Simulation summary

At the DFT-r2SCAN level, Fe₂AlGe (Pm3̄m) shows a volume of the conventional unit cell (Z = 4) of 192.0 Å³.

According to DFT-PBEsol, Mg₂ZrTiO₆ (C2/m) has a cell volume V of 218.3 Å³ and a number of atoms in the cell of 20.

According to rev-vdW-DF2, WPI (P6̄m2) has a cell volume V of 122.5 Å³ and a number of formula units Z of 2.

According to SevenNet-0 (machine-learned potential), LaReSi₂ (Cmcm) has a unit cell volume of 314.8 Å³ and a number of formula units Z of 4.

At the SCAN level, BaPd₂Al (P6₃/mmc) shows a cell volume of 187.9 Å³, a number of atoms in the cell of 8 and a volume per atom of 23.49 Å³.

According to SevenNet-l3i5 (machine-learned potential), La₂Ni₃ (P3̄m1) has a volume of the unit cell (5 atoms) of 113.6 Å³ and a volume per atom of 22.72 Å³.

At the PET-OMat-S+D3(BJ) (machine-learned potential) level, CdS (R3m) shows a cell volume V (hexagonal axes) of 756.5 Å³ and a number of atoms in the cell of 30.

According to HSE06+D3, BaPbI4 (C2/m) has a unit-cell volume of 531.0 Å³ and a number of formula units Z of 2.

At the DFT-PBE level, WP (P6̄m2) shows a unit-cell volume (2 atoms) of 29.31 Å³.

At the DFT-r2SCAN level, SrPtIn₂ (Cmcm) shows a cell volume (16 atoms) of 393.1 Å³.

At the DFT-PBEsol level, FePdPt3 (P-1) shows a unit-cell volume of 143.5 Å³ and a number of atoms in the cell of 10.

According to r2SCAN+U, Mg₂Mn₃O₈ (R3̄m) has a volume of the unit cell (hexagonal axes, 39 atoms) of 395.9 Å³.

According to DFT-r2SCAN, Zr₂CoNi₂PdGe₃ (Amm2) has a volume of the unit cell of 264.9 Å³, a number of atoms in the cell of 18 and a volume per atom of 14.72 Å³.

According to MS-B86bl, Ga2Al3N5 (Imm2) has a volume of the unit cell of 219.1 Å³ and a number of formula units Z of 2.

At the r2SCAN+rVV10 level, RbAgAl2I8 (P-3) shows a conventional cell volume (Z = 1) of 470.3 Å³ and a volume per atom of 39.19 Å³.

At the PET-OMAD-S (machine-learned potential) level, LiScSe₂ (P3̄m1) shows a volume of the unit cell (4 atoms) of 79.64 Å³.

At the MACE-MPA-0 (machine-learned potential) level, Ta₃RuVN₅ (P3m1) shows a conventional cell volume of 104.4 Å³ and a number of atoms in the cell of 10.

According to DFT-PBEsol, SnGe (Fmmm) has a unit cell volume of 372.3 Å³ and a number of atoms in the cell of 16.

At the DFT-r2SCAN level, TaNbN₂ (P6̄m2) shows a volume of the unit cell (4 atoms) of 43.82 Å³ and a volume per atom of 10.95 Å³.

At the optB88-vdW level, TiAgAl (P6₃/mmc) shows a volume of the unit cell (Z = 2) of 99.86 Å³.

According to HSE06+D3, HfS₂ (P6₃/mmc) has a unit cell volume (6 atoms) of 127.1 Å³.

At the DFT-r2SCAN level, BaGdCuO₂(BO₃) (P4bm) shows a cell volume of 222.7 Å³ and a number of formula units Z of 2.

According to PET-MAD-S 1.6 (machine-learned potential), WTiC (P-3m1) has a conventional cell volume (6 atoms) of 75.83 Å³.

According to DFT-r2SCAN, Sc₃PdAu₂ (P4/mmm) has a unit-cell volume of 113.3 Å³, a number of formula units Z of 1 and a volume per atom of 18.88 Å³.

At the DFT-r2SCAN level, Y₂Zr₅N₈ (R3̄m) shows a unit cell volume (hexagonal axes) of 581.4 Å³ and a number of atoms in the cell of 45.

At the SevenNet-0 (machine-learned potential) level, ReNiSn (P4̄3m) shows a cell volume V of 204.5 Å³ and a number of formula units Z of 4.

According to MS2, TaSbO5 (P2/m) has a conventional cell volume (Z = 2) of 171.1 Å³.

At the DFT-r2SCAN level, HfTi₃N₄ (Cmmm) shows a unit cell volume (16 atoms) of 161.1 Å³.

At the DFT-PBEsol level, Cd₆S₅Se (P31m) shows a volume of the unit cell of 301.7 Å³, a number of formula units Z of 1 and a volume per atom of 25.14 Å³.

At the DFT-r2SCAN level, Ba₂Ag₂PAs (Amm2) shows a cell volume of 324.2 Å³, a number of atoms in the cell of 12 and a volume per atom of 27.02 Å³.

At the rVV10 level, NbTiMoS₆ (P3m1) shows a conventional cell volume (Z = 1) of 173.5 Å³.

According to PET-OMat-S (machine-learned potential), MgZn₇SeTe₇ (Pmm2) has a cell volume V (16 atoms) of 468.7 Å³ and a volume per atom of 29.29 Å³.